Simulation summary

r2SCAN+rVV10 gives MoW$_{3}$Se$_{2}$Te$_{6}$ (P3m1) (+2.4% uniaxial strain along [1-100], other dimensions held) a frequency of the lowest Γ-point optical mode (negative values denote imaginary frequencies) of 14.43 1/cm.

DFT (r2SCAN) predicts that cesium niobate (R3m) (on the lattice of TlNbO3) has a frequency of the lowest Γ-point optical mode (negative values denote imaginary frequencies) of 176.8 1/cm.

DFT (LDA) gives Sn$_{2}$TiSe$_{6}$ (C2/m) a frequency of the lowest Γ-point optical mode (negative values denote imaginary frequencies) of -53.39 1/cm.

hybrid DFT (HSE06) predicts that CuRh$_{2}$Zr (P4/mmm) has a frequency of the lowest Γ-point optical mode (negative values denote imaginary frequencies) of 141.2 1/cm.

DFT (r2SCAN) gives InCoNiSc (F$\bar{4}$3m) a frequency of the lowest Γ-point optical mode (negative values denote imaginary frequencies) of 159.4 1/cm.

PET-OMat-S (machine-learned potential) gives ZnNi$_{2}$Sc$_{3}$ (P4/mmm) (+1.2% biaxial strain in the (100) plane) a frequency of the lowest Γ-point optical mode (negative values denote imaginary frequencies) of 87.93 1/cm.

r2SCAN+D3(BJ) predicts that C6H4N2Se (P21/c) (at 1.5 GPa) has a frequency of the lowest Γ-point optical mode (negative values denote imaginary frequencies) of 36.78 1/cm.

DFT (PBEsol) gives SnRbAs (R3m) a frequency of the lowest Γ-point optical mode (negative values denote imaginary frequencies) of 60.68 1/cm, a mean phonon thermal conductivity κ$_{ph}$ at a temperature of 300 K of 2.849 W/(m K), a lattice thermal conductivity κ$_{⊥}$ (normal to c) at 300 K of 3.214 W/(m K), a lattice thermal conductivity in the c direction at 300 K of 2.118 W/(m K) and a lattice thermal conductivity (κ$_{xx}$ + κ$_{yy}$ + κ$_{zz}$)/3 at 300 K with one isotope per element of 2.901 W/(m K).

rVV10 gives H2SO4 (C2/c) (at 6 GPa) a frequency of the lowest Γ-point optical mode (negative values denote imaginary frequencies) of 41.25 1/cm.

DFT (LDA) predicts that ZnLaSi (P$\bar{6}$m2) (+3% biaxial strain in the (0001) plane, other dimensions held) has a frequency of the lowest Γ-point optical mode (negative values denote imaginary frequencies) of 101.0 1/cm.

hybrid DFT (HSE06) predicts that Pd$_{5}$Mo (Cmmm) has a frequency of the lowest Γ-point optical mode (negative values denote imaginary frequencies) of 108.1 1/cm.

DFT (PBEsol) gives AgBSe2 (I-42d) a frequency of the lowest Γ-point optical mode (negative values denote imaginary frequencies) of 22.41 1/cm, a mean clamped-ion dielectric constant of 9.406 and a polarization-averaged long-wavelength refractive index of 3.067.

DFT (PBEsol) predicts that NbAs2 (C2/m) has a frequency of the lowest Γ-point optical mode (negative values denote imaginary frequencies) of 131.6 1/cm.

DFT (PBEsol) predicts that La2RhAu (Amm2) has a frequency of the lowest Γ-point optical mode (negative values denote imaginary frequencies) of 65.10 1/cm.

DFT (PBEsol) gives SnSb$_{2}$O$_{6}$ (C2/c) (remark: doubtful: differences from other cells or methods may come from unequal k-meshes, smearings or other settings) a frequency of the lowest Γ-point optical mode (negative values denote imaginary frequencies) of 63.65 1/cm.

DFT (r2SCAN) predicts that molybdenum triselenide (Imma) has a frequency of the lowest Γ-point optical mode (negative values denote imaginary frequencies) of -52.07 1/cm.

PET-OMat-S (machine-learned potential) predicts that SnPbSSe (P2/m) (-0.5% uniaxial strain along [100]) has a frequency of the lowest Γ-point optical mode (negative values denote imaginary frequencies) of -65.55 1/cm.

DFT (PBEsol) gives GaAl2N3 (Immm) (-0.8% uniaxial strain along [010]) a frequency of the lowest Γ-point optical mode (negative values denote imaginary frequencies) of 188.2 1/cm, a mean phonon thermal conductivity κ$_{ph}$ at a temperature of 300 K of 26.25 W/(m K) and a lattice thermal conductivity (κ$_{xx}$ + κ$_{yy}$ + κ$_{zz}$)/3 at 300 K with one isotope per element of 26.43 W/(m K).

N12 predicts that AlNiGe (F$\bar{4}$3m) (at 12 GPa) has a frequency of the lowest Γ-point optical mode (negative values denote imaginary frequencies) of 253.1 1/cm.

hybrid DFT (HSE06) gives CuAg3 (P-6m2) a frequency of the lowest Γ-point optical mode (negative values denote imaginary frequencies) of 47.93 1/cm.

DFT (PBEsol) gives Rh$_{2}$Re (Cmcm) (-2% biaxial strain in the (010) plane) a frequency of the lowest Γ-point optical mode (negative values denote imaginary frequencies) of 101.5 1/cm.

DFT (LDA) gives 2H-gold (+1% uniaxial strain along [11-20]) a frequency of the lowest Γ-point optical mode (negative values denote imaginary frequencies) of 37.70 1/cm.

DFT (r2SCAN) gives potassium barium tin iodide (K<sub>2</sub>BaSnI<sub>6</sub>) (No. 146) (-0.8% [11-20] uniaxial strain) a frequency of the lowest Γ-point optical mode (negative values denote imaginary frequencies) of 27.89 1/cm.

DFT (PBEsol) predicts that chalcopyrite AlGaN$_{2}$ (-0.75% biaxial strain in the (001) plane) has a frequency of the lowest Γ-point optical mode (negative values denote imaginary frequencies) of 211.3 1/cm, a mean phonon thermal conductivity κ$_{ph}$ at a temperature of 300 K of 96.19 W/(m K), a lattice thermal conductivity κ$_{⊥}$ (normal to c) at 300 K of 93.85 W/(m K), a lattice thermal conductivity in the c direction at 300 K of 100.9 W/(m K) and a lattice thermal conductivity (κ$_{xx}$ + κ$_{yy}$ + κ$_{zz}$)/3 at 300 K with one isotope per element of 101.2 W/(m K).